DFT results

compound  space group  system  method  result  measured
Y8Sb3PTe4  R-3m  -  r2SCAN+rVV10  density of states at the Fermi level 0.44 per eV per atom  -
LaCuO2(01-12)/tetragonal BaTiO3(100)  -  -  r2SCAN+rVV10 with HSE06 band edges  VBO (LaCuO2 − BaTiO3) 1.41 eV; CBO (LaCuO2 − BaTiO3) 1.94 eV  -
BaMg2PdZn  P4/mmm  -  r²SCAN  first-neighbor distance r(Pd–Zn) 2.51 angstrom; first-neighbor distance r(Mg–Pd) 2.54 angstrom; first-neighbor distance r(Ba–Mg) 3.57 angstrom  -
SiAs  P63/mmc  -  r²SCAN  density 3.57 g/cm^3; signed distance to the hull of all other phases (positive above) 17 meV/atom; crystal binding energy relative to isolated atoms 3.87 eV atom⁻¹  SiAs (C2/m): density = 3.76 g/cm³
BaPdSnBi  Cmcm  -  r2SCAN+rVV10  bulk modulus K 57 GPa  -
Ba3W2O9  R-3c  at 300 K  r²SCAN  lattice thermal conductivity 1.5 W/(m·K); lattice thermal conductivity without isotope scattering 1.5 W/(m·K); κ_L at 100 nm grain size 1.3 W/(m·K); phononic thermal diffusivity 0.68 mm²/s; isochoric volumetric heat capacity 2.20 MJ/(m³ K); anharmonic phonon linewidth as a percentage of phonon frequency (weighted by heat capacity) 3.7  -
Cmc21 Y3GaO6(110) on Fm-3m GeTe(110)  -  -  r2SCAN+rVV10 with HSE06 band edges  VBO (Y3GaO6 − GeTe) -3.51 eV; CBO (Y3GaO6 − GeTe) 1.64 eV  -
In6ZnGeN8  P-42m  -  PBEsol  elastic constant C44 84.78 GPa; Voigt-Reuss-Hill Poisson ratio ν_VRH 0.320; longitudinal sound velocity v_l (polycrystalline) 5.707 km s⁻¹; S-wave velocity of the polycrystalline material 2.939 km s⁻¹; θ_D from the mean sound velocity 402.6 K  -
Na2MgHgF6  R3  -  G0W0+BSE  E_b (lowest direct exciton) 1.797 eV; lowest dipole-allowed exciton energy 4.971 eV; refractive index at 589 nm including excitonic effects 1.523  -
LiInSi2O6  C2/c  (001) surface, 7.6 Å film  HSE06  theoretical electronic band gap 3.33 eV  -
Mn2VO3(PO4)  Cm  -  r2SCAN+U  first-neighbor distance r(P–O) 1.53 angstrom; first-neighbor distance r(V–O) 1.70 angstrom; first-neighbor distance r(Mn–O) 2.07 angstrom  -
LiIn2AsS2  I-4m2  -  r²SCAN  heat of formation -0.87 eV atom⁻¹  -